Computed values

Q: What does a hydrogen-like model (on r2SCAN+rVV10's band mass) give for Si on Al's site in In3AlAs4 (P-43m) (remark: a hydrogen-like estimate)?
A: The defect's donor level by HSE06, below the conduction-band bottom is 0.01 eV and the defect's deepest level by HSE06, from the nearer band edge is 0.01 eV.

Q: What does the study of a defect in HSE06 (with r2SCAN+rVV10's lattice and size correction) give for the H interstitial ($\mathrm{H_{i}}$) in NbS$_2$Br$_2$ (C2/m)?
A: The defect's donor level by HSE06, below the conduction-band bottom is 1.58 eV, the defect's acceptor level by HSE06, above the valence-band top is 1.03 eV, the defect's deepest level by HSE06, from the nearer band edge is 1.03 eV and the formation energy of interstitial H⁺ at the valence-band top, from H2 gas, by HSE06 is 1.20 eV.

Task: estimate the the study of a defect in HSE06 (with r2SCAN's lattice and size correction) result for Au replacing In ($\mathrm{Au_{In}}$) in ordered In$_{0.5}$Al$_{0.5}$P (P$\bar{4}$m2).
Answer: defect's donor level by HSE06, below the conduction-band bottom 2.01 eV, defect's acceptor level by HSE06, above the valence-band top 0.65 eV and defect's deepest level by HSE06, from the nearer band edge 1.01 eV

Q: What does a hydrogen-like model (on r2SCAN+rVV10's band mass) give for a Ti interstitial ($\mathrm{Ti_{i}}$) in TiS$_2$ (R$\bar{3}$m) (remark: a hydrogen-like estimate)?
A: The defect's donor level by HSE06, below the conduction-band bottom is 0.00 eV and the defect's deepest level by HSE06, from the nearer band edge is 0.06 eV.

Q: What does the study of a defect in HSE06 (with r2SCAN's lattice and size correction) give for Mo replacing Lu ($\mathrm{Mo_{Lu}}$) in Lu$_3$TaO$_7$ (C222$_1$)?
A: The defect's donor level by HSE06, below the conduction-band bottom is 2.28 eV, the defect's acceptor level by HSE06, above the valence-band top is 4.05 eV and the defect's deepest level by HSE06, from the nearer band edge is 2.37 eV.

Task: estimate the a hydrogen-like model (on r2SCAN's band mass) result for Br replacing O ($\mathrm{Br_{O}}$) in Bi$_2$O$_2$S (Pnnm) (remark: a hydrogen-like estimate).
Answer: defect's donor level by HSE06, below the conduction-band bottom 0.00 eV and defect's deepest level by HSE06, from the nearer band edge 0.00 eV